Simulation summary

Within r²SCAN, Rb (rubidium) (Im-3m, cubic) is found to have an unscreened Drude plasma energy of 3.82 eV, a lowest bulk plasmon energy of 3.34 eV, a threshold photon energy ħω_ib for interband absorption of 18.00 eV, a width of the transparency window above the plasmon of 14.67 eV, a localised surface plasmon Q factor (−ε1/ε2) for 633 nm light of 5.5 and a solar absorptance of an opaque sample of 16 %. In the lab, it shows a plasma energy of 3.65 eV (from optical plasma edge, core polarisation neglected).
Co8Ir intermetallic (I4/mmm, tetragonal) was studied in r²SCAN, where its unscreened Drude plasma energy equals 6.49 eV, its lowest of the three principal unscreened plasma energies equals 6.41 eV, its localised surface plasmon Q factor (−ε1/ε2) for 633 nm light equals 0.34, its solar absorptance of an opaque sample equals 31 %, its luminous transmittance of a 10 nm thick film equals 19 % and its mean imaginary part of the interband dielectric function from 800 to 2500 nm equals 39.
Within r²SCAN+rVV10, YbAuBi intermetallic (P6_3mc, hexagonal) is found to have an unscreened Drude plasma energy of 1.83 eV, a lowest of the three principal unscreened plasma energies of 1.45 eV, a lowest bulk plasmon energy of 12.23 eV, a solar absorptance of an opaque sample of 52 %, a luminous transmittance of a 10 nm thick film of 20 % and a width of the photon-energy range with hyperbolic dispersion of 0.00 eV.
Sc4NiIr2Zn intermetallic (R-3m, rhombohedral) was studied in r²SCAN, where its unscreened Drude plasma energy equals 4.45 eV, its lowest of the three principal unscreened plasma energies equals 4.17 eV, its lowest bulk plasmon energy equals 13.83 eV, its localised surface plasmon Q factor (−ε1/ε2) for 633 nm light equals 0.17, its solar absorptance of an opaque sample equals 44 % and its luminous transmittance of a 10 nm thick film equals 45 %.
Within r²SCAN, SrCa8Ir2 intermetallic (C2/m, monoclinic) is found to have an unscreened Drude plasma energy of 2.41 eV, a lowest of the three principal unscreened plasma energies of 2.29 eV, a lowest bulk plasmon energy of 9.37 eV, a localised surface plasmon Q factor (−ε1/ε2) for 633 nm light of 0.53, a solar absorptance of an opaque sample of 41 % and a luminous transmittance of a 10 nm thick film of 46 %.
Within r²SCAN, NbRuPtZn intermetallic (I-4m2, tetragonal) is found to have an unscreened Drude plasma energy of 5.05 eV, a lowest of the three principal unscreened plasma energies of 3.05 eV, a lowest bulk plasmon energy of 14.06 eV, a solar absorptance of an opaque sample of 42 %, a luminous transmittance of a 10 nm thick film of 14 % and a width of the photon-energy range with hyperbolic dispersion of 0.55 eV.
Within r²SCAN, LiGd2Ru intermetallic (Fm-3m, cubic) is found to have an unscreened Drude plasma energy of 3.91 eV, a lowest bulk plasmon energy of 10.68 eV, a solar absorptance of an opaque sample of 47 %, a luminous transmittance of a 10 nm thick film of 29 % and a mean imaginary part of the interband dielectric function from 800 to 2500 nm of 27.
W4Mo3 intermetallic (I4/mmm, tetragonal) was studied in r²SCAN, where its unscreened Drude plasma energy equals 7.39 eV, its lowest bulk plasmon energy equals 10.65 eV, its solar absorptance of an opaque sample equals 36 %, its luminous transmittance of a 10 nm thick film equals 16 %, its width of the photon-energy range with hyperbolic dispersion equals 0.00 eV and its mean imaginary part of the interband dielectric function from 800 to 2500 nm equals 21.
Within r²SCAN, Mg2Rh5AuB2 (magnesium rhodium gold boride) (P4/mbm, tetragonal) is found to have an unscreened Drude plasma energy of 4.44 eV, a lowest of the three principal unscreened plasma energies of 2.35 eV, a lowest bulk plasmon energy of 15.14 eV, a localised surface plasmon Q factor (−ε1/ε2) for 633 nm light of 0.08, a solar absorptance of an opaque sample of 40 % and a luminous transmittance of a 10 nm thick film of 22 %.
Au6Zn2Al (C2/m) was studied in r²SCAN, where its unscreened Drude plasma energy equals 6.76 eV, its lowest of the three principal unscreened plasma energies equals 6.22 eV, its localised surface plasmon Q factor (−ε1/ε2) for 633 nm light equals 0.89, its solar absorptance of an opaque sample equals 25 %, its luminous transmittance of a 10 nm thick film equals 26 % and its width of the photon-energy range with hyperbolic dispersion equals 0.00 eV.
Within r²SCAN, SrMg3Al intermetallic (P2_1/m, monoclinic) is found to have an unscreened Drude plasma energy of 3.61 eV, a lowest of the three principal unscreened plasma energies of 3.04 eV, a lowest bulk plasmon energy of 10.57 eV, a localised surface plasmon Q factor (−ε1/ε2) for 633 nm light of 0.51, a solar absorptance of an opaque sample of 32 % and a luminous transmittance of a 10 nm thick film of 20 %.
Within r²SCAN, Eu3Ta2N6 (europium tantalum nitride) (I4/mmm, tetragonal) is found to have an unscreened Drude plasma energy of 1.37 eV, a lowest of the three principal unscreened plasma energies of 0.57 eV, a lowest bulk plasmon energy of 13.66 eV, a solar absorptance of an opaque sample of 73 %, a luminous transmittance of a 10 nm thick film of 57 % and a width of the photon-energy range with hyperbolic dispersion of 0.00 eV.
Within r²SCAN, Zr2Pd9Ga intermetallic (P4/mmm, tetragonal) is found to have an unscreened Drude plasma energy of 2.95 eV, a lowest of the three principal unscreened plasma energies of 2.72 eV, a lowest bulk plasmon energy of 9.41 eV, a solar absorptance of an opaque sample of 43 %, a luminous transmittance of a 10 nm thick film of 11 % and a width of the photon-energy range with hyperbolic dispersion of 0.00 eV.
Ru5RhAl6 (Cmmm) was studied in r²SCAN, where its unscreened Drude plasma energy equals 6.53 eV, its lowest of the three principal unscreened plasma energies equals 6.20 eV, its lowest bulk plasmon energy equals 23.23 eV, its localised surface plasmon Q factor (−ε1/ε2) for 633 nm light equals 0.45, its solar absorptance of an opaque sample equals 34 % and its luminous transmittance of a 10 nm thick film equals 56 %.
Na6Au7Cd16 intermetallic (Fm-3m, cubic) was studied in r²SCAN, where its unscreened Drude plasma energy equals 3.99 eV, its lowest bulk plasmon energy equals 7.48 eV, its localised surface plasmon Q factor (−ε1/ε2) for 633 nm light equals 1.0, its solar absorptance of an opaque sample equals 23 %, its luminous transmittance of a 10 nm thick film equals 23 % and its mean imaginary part of the interband dielectric function from 800 to 2500 nm equals 51.
BaBi3 intermetallic (Pm-3m, cubic) was studied in r²SCAN+rVV10, where its unscreened Drude plasma energy equals 6.28 eV, its lowest bulk plasmon energy equals 10.50 eV, its localised surface plasmon Q factor (−ε1/ε2) for 633 nm light equals 1.1, its solar absorptance of an opaque sample equals 25 %, its luminous transmittance of a 10 nm thick film equals 28 % and its mean imaginary part of the interband dielectric function from 800 to 2500 nm equals 46.